DFT results

We ran r²SCAN on CuSO$_4$ (copper sulphate) [#112] and found that its total spin moment is 0.00 μB per formula unit.
We ran r²SCAN on Cs$_2$Pt (caesium platinide) [#164] and found that its total spin moment is 0.00 μB per formula unit.
When TaCo$_2$Ge [#139] is calculated with r²SCAN, the magnetic moment per formula unit is 0.00 μB.
We ran PBEsol on AlBeY [#187] and found that its magnetic moment is 0.00 μB per formula unit.
We ran PBE on α-germanium(II) sulfide and found that its net magnetic moment is 0.00 μB/formula unit.
We ran HSE06 on hexagonal delafossite copper scandium oxide and found that its magnetic moment is 0.00 μB/formula unit.
We ran r²SCAN on AuBa$_3$Si$_2$ [#14] and found that its magnetic moment is 0.69 μB per formula unit.
We ran vdW-DF-cx on Ni$_4$PdCo [#216] (remark: doubtful; another spin order may be lower) and found that its net magnetic moment is 4.58 μB/formula unit.
We ran r²SCANh on double perovskite barium lutetium tantalate and found that its net magnetic moment is 0.00 μB/formula unit.
When CuLi$_2$F$_6$ [#58] is calculated with r²SCAN, the total spin moment is 0.00 μB per formula unit.
We ran optB88-vdW on Fe$_2$As (diiron arsenide) [#129] (remark: in its own antiferromagnetic order) and found that its total spin moment per formula unit is 0.00 μB.
When VRbF$_3$ [#221] is calculated with r²SCAN+U+rVV10, the magnetic moment per formula unit is 0.00 μB.
We ran r²SCANh on InGa7N8 [Cm] and found that its magnetic moment per formula unit is 0.00 μB.
We ran r²SCAN on HfNbInC [P-6m2] and found that its net magnetic moment is 0.00 μB per formula unit.
We ran r²SCAN on TiMnSe$_2$ [#187] and found that its total magnetization is 0.00 μB per formula unit.
When Pt$_4$Ca$_3$Ge$_{13}$ [#223] is calculated with r²SCAN, the total spin moment is 0.00 μB/formula unit.
We ran rev-vdW-DF2 on Sn2P2S6 [R-3] and found that its net moment is 0.00 μB/formula unit.
When Ni$_3$Co$_2$Ru$_3$ [#115] is calculated with PBEsol (remark: doubtful; another spin order may be lower), the net moment per formula unit is 3.52 μB.
When cubic perovskite caesium tantalate is calculated with r²SCAN, the magnetic moment is 0.00 μB per formula unit.
When TiOBr (titanium(III) oxybromide) [#59] is calculated with BEEF-vdW, the magnetic moment is 1.00 μB per formula unit.
When PbCa$_2$GeN$_4$ [#31] is calculated with r²SCAN, the total magnetization is 0.00 μB per formula unit.
We ran r²SCAN on Al$_5$RhSc [#123] and found that its net magnetic moment is 0.00 μB per formula unit.
When NiTiF6 [P-31m] is calculated with r²SCAN+rVV10 (remark: the magnetic order is undecided), the total spin moment is 2.0 μB/formula unit.
When GaSBr [#173] is calculated with PBE, the total spin moment per formula unit is 0.00 μB.
We ran r²SCAN on Zr$_5$HfN$_6$ [#12] and found that its net magnetic moment is 0.00 μB/formula unit.
When VTaO$_5$ [#63] is calculated with r²SCAN+rVV10, the total spin moment is 0.00 μB per formula unit.
We ran PBE+U on Sr2Ca2Mn2O7 [P21/c] (remark: another spin order may be lower) and found that its magnetic moment is 8.00 μB/formula unit.
We ran r²SCAN+D4 on NbZrS$_6$ [#6] and found that its total magnetic moment per formula unit is 0.00 μB.
We ran r²SCAN on K2Mg3SiP4 [C222] and found that its magnetic moment is 0.00 μB/formula unit.
We ran HSE06 on Mn$_2$Hg$_2$CdO$_5$ [#160] (remark: another spin order may be lower) and found that its net magnetic moment is 9.86 μB per formula unit.
When WAlSr$_2$O$_6$ [#139] is calculated with r²SCAN+U, the net magnetic moment is 0.00 μB/formula unit.
We ran HSE06 on TiHf$_3$Ba$_4$O$_{12}$ [#38] and found that its magnetic moment is 0.00 μB/formula unit.